DFT results

KAuTeSe2 [C2/c] by GGA-PBEsol → conventional cell volume (Z = 4) 574.6 Å³
hexagonal FeTe [P63/mmc] by GGA-PBE → conventional cell volume 74.25 Å³, number of atoms in the cell 4
SnGe2SiO8 [Immm] by TM → cell volume (24 atoms) 235.3 Å³
Ti4CN2O [P2/m] by LDA → unit cell volume (8 atoms) 74.68 Å³
Mg3In2GaAs3Se3 [Pmm2] by HSE → unit-cell volume (Z = 1) 319.0 Å³
Lu2Pd2Pb [P4/mbm] by r²SCAN → cell volume (Z = 2) 212.8 Å³, volume per atom 21.28 Å³
Ti2V4Pd3 [Fmm2] by HSE → unit cell volume 521.7 Å³, number of atoms in the cell 36
HfTa3C4 [Pm-3m] by AM05 → volume of the unit cell (8 atoms) 89.35 Å³
FePtPdCu [F222] by HSE → unit cell volume (Z = 4) 220.3 Å³
NaRa3PdO6 [R-3c] by r²SCAN → conventional cell volume (hexagonal axes, 66 atoms) 1122 Å³
RuRh2NiAl4 [Amm2] by MACE-MPA-0 (machine-learned potential) → cell volume 211.4 Å³, number of formula units Z 2, volume per atom 13.21 Å³
TlCaF5 [P4/nbm] by r²SCAN → cell volume V 168.7 Å³, number of formula units Z 2
Gd3Cu6Ga2 [Im-3m] by PBE+U → unit cell volume (44 atoms) 783.2 Å³
CuGeON [Pmc21] by r²SCAN → cell volume (8 atoms) 105.4 Å³
cotunnite (PbCl2) by PBE0 → cell volume V 330.6 Å³, number of formula units Z 4, volume per atom 27.55 Å³
rutile-type ZnF2 by GGA-PBE → unit cell volume (6 atoms) 73.14 Å³
WAl [P4/nmm] by HSE → unit cell volume 61.12 Å³, number of formula units Z 2
spinel Na2WO4 by r²SCAN → cell volume 757.1 Å³, number of formula units Z 8
moncheite (PtTe2) by PBE+D3(BJ) → volume of the unit cell (3 atoms) 71.96 Å³, volume per atom 23.99 Å³
Tl2Cu2Hf3Se8 [C2/m] by r2SCAN+rVV10 → cell volume (30 atoms) 720.0 Å³
Ta4Nb2CN2 [P1] by r²SCAN → volume of the conventional unit cell 121.6 Å³, number of formula units Z 1, volume per atom 13.51 Å³
Li2GaAlO4 [I-4] by HSEsol → unit cell volume 163.0 Å³, number of atoms in the cell 16
Co3S4 [Fd-3m] by GGA-PBE → unit cell volume (Z = 8) 802.5 Å³
Cs4HgP2 [R-3m] by PET-OMAD-S (machine-learned potential) → unit cell volume (hexagonal axes, 21 atoms) 900.6 Å³, volume per atom 42.89 Å³